DFT results

Within r2SCAN, Hf4ZrPd (P4/mmm) is found to have a formation energy per atom of -0.21 eV atom⁻¹.
Within LDA, MgZn5S3Te3 (P3m1) (remark: doubtful: it includes the strain energy of another functional's geometry) is found to have a formation energy per atom of -0.69 eV atom⁻¹.
Within r2SCAN, Ba2Sr(CO3)3 (P6_3mc) is found to have a shear modulus μ of 25 GPa and a Young's modulus E of 65 GPa.
Within r2SCAN, Sc2TiAl3 (Imma) is found to have a NN Ti–Al separation of 2.78 angstrom and a NN Sc–Al separation of 2.87 angstrom.